Computed values

| Formula | Symmetry | Case | Functional | Remark | Result |
|---|---|---|---|---|---|
| NbW2Cr | F-43m | - | r2SCAN | - | wavelength (dip in reflectance) 610 nm; reflectance (dip in reflectance) 55 % |
| ordered HgI1.5Cl0.5 | Pmm2 | - | r²SCAN+rVV10 | - | energy of formation -0.4 eV per atom |
| Ba3Te2O9 | R-3c | - | r2SCAN | - | mean electron mass 0.48 electron masses |
| AgCoRhF6 | P312 | at 600 K | r²SCAN+U | - | lattice thermal conductivity (a) 1.3 W/(m K); lattice thermal conductivity (b) 1.3 W/(m K); lattice thermal conductivity (c) 0.62 W/(m K) |
| layered LCO | - | - | vdW-DF3-opt2 | - | elastic constant C33 225 GPa; elastic constant C44 62.7 GPa; elastic constant C66 127 GPa |
| Ta2Ni3 (111) surface | P4/nmm | spin-restricted | r2SCAN | - | surface energy 2.6 J/m² |
| Ag2CuAsS4 | I-4 | - | PBEsol | - | shear modulus (Hill average) 18.15 GPa; Young's modulus (Hill average) 50.23 GPa; elastic constant C11 91.05 GPa; elastic constant C12 66.81 GPa; elastic constant C13 63.25 GPa; elastic constant C33 81.07 GPa |
| Ta7Ru | I4/mmm | - | PET-OMat-S (machine-learned potential) | - | volume 18 Å³ per atom |
| In2Te3 (indium(III) telluride) | Cc | - | HSE06+SOC | - | undoped Seebeck coefficient (best conducting, 600 K) -233 μV/K; undoped Seebeck coefficient (best conducting, 900 K) -97 μV/K; undoped Seebeck coefficient (second, 600 K) -633 μV/K; undoped Seebeck coefficient (second, 900 K) -418 μV/K; undoped Seebeck coefficient (third, 600 K) -760 μV/K; undoped Seebeck coefficient (third, 900 K) -560 μV/K |
| LaBe3P3 | Pnma | - | r2SCAN | - | bulk modulus 89 GPa |
| SiAs2Te4 | R-3m | - | r²SCAN+SOC | The undoped crystal's own electrons and holes change the coefficient by 10 μV/K or more up to 10²⁰ per cm³ at 300 K, up to 10²⁰ at 600 K and up to 10²¹ at 900 K, and the second set's often at heavier doping and lower temperature too. Those values, of which some even have their sign reversed, hang on the overlap, and on giving electrons and holes the same relaxation time. r2SCAN can close a real gap. HSE06 gives these bands a gap of 0.02 eV | undoped Seebeck coefficient (600 K) -4 μV/K; undoped Seebeck coefficient (900 K) -22 μV/K |
| BaBe2MnF8 | C2/m | - | r²SCAN+U | - | Curie Weiss temperature -0.083 K |
| MgCu4Sn | F-43m | - | r2SCAN | without LO-TO splitting | top optical phonon 311 cm⁻¹ |
| Mg2Zn3SSe4 | Cm | (010) surface, 4.0 Å film | HSEsol | doubtful: it includes the strain energy of another functional's geometry | surface energy 0.4 J/m² |
| TaPd5Al4 | P4/mmm | - | r2SCAN | metallic, and in good metals electrons carry most of the heat | bulk over shear modulus 3.03; longitudinal sound speed 5.30 km/s; transverse sound speed 2.53 km/s; mean sound speed 2.85 km/s; Debye temperature 348 K; minimum lattice thermal conductivity 0.97 W/(m K) |
| Sm4SbSe3 | I4/mmm | -1% biaxial strain in the (001) plane | PET-OMat-S (machine-learned potential) | - | energy relative to the unstrained cell 3.153 meV/atom; mean in-plane stress, positive in tension -1.906 GPa |